| Compound | Space group | Theory | Energy of formation [eV/atom] |
|---|---|---|---|
| CsAcSeS | #160 | r2SCAN+rVV10 | -2.1 |